Simulation summary

Calculations on Zn₂InSn₂ [P4/mbm] with r²SCAN yield a volume of the unit cell of 220.7 Å³ and a number of formula units Z of 2.
With PBE+D3(BJ), we obtain for CsLuS₂O₈ [C2/m] a cell volume V of 440.2 Å³ and a number of formula units Z of 2.
With r²SCAN, we obtain for WIrGe2 [Fm-3m] a unit-cell volume of 233.2 Å³ and a number of atoms in the cell of 16.
With PBE+D3(BJ), we obtain for Al₂SeS [R3m] a unit cell volume (hexagonal axes) of 274.6 Å³, a number of formula units Z of 3 and a volume per atom of 22.88 Å³.
Calculations on RbK₃I₄ [Cmmm] with r²SCAN yield a cell volume V of 738.8 Å³, a number of atoms in the cell of 16 and a volume per atom of 46.18 Å³.
Calculations on V2Pt3 [Immm] with r²SCAN yield a unit cell volume of 145.4 Å³ and a number of atoms in the cell of 10.
Calculations on Ba₃O [Cmme] with SCAN+rVV10 yield a unit-cell volume of 861.0 Å³ and a number of formula units Z of 4.
Calculations on Cu₂Te₂Se [P1̄] with r²SCAN yield a unit-cell volume (10 atoms) of 243.8 Å³.
With TM, we obtain for FeIr3 [I4/mmm] a volume of the unit cell of 108.3 Å³ and a number of formula units Z of 2.
With PET-OMat-S (machine-learned potential), we obtain for Cs2PbMgBr6 [P4/mmm] a volume of the conventional unit cell of 382.8 Å³ and a number of atoms in the cell of 10.
Calculations on KZn₂Ge₂ [I4/mmm] with r²SCAN yield a unit cell volume (10 atoms) of 204.0 Å³.
Calculations on Nb₃In₆Si [P4bm] with r²SCAN yield a volume of the conventional unit cell (80 atoms) of 1792 Å³ and a volume per atom of 22.40 Å³.